- rock-salt SrSe, at the r2SCAN+rVV10 geometry: an optimally tuned hybrid with spin-orbit coupling theoretical Eg 3.78 eV [experimental value: optical gap 3.73 eV (NaCl type, 300 K, absorption edge)]
- Zr4AlC2 [Cmcm]: r2SCAN theoretical Eg 0.00 eV
- C10H14O4Pd [P2_1/c]: HSE06 theoretical Eg 3.84 eV
- C14H14N4S2 [P21/c]: HSE06 theoretical Eg 2.76 eV
- C4H12Cl2PtS2 [P21/c]: ωB97X theoretical Eg 9.13 eV
- Hf4CN [I41md], (110) surface, 10.7 Å film: vdW-DF2 theoretical Eg 0.00 eV
- La3Pd2NiSn3(10-10) slab [P-62m], film thickness 13.1 Å: HSE12s theoretical Eg 0.00 eV
- La2NbN3 [C2/c]: HSE06 theoretical Eg 0.00 eV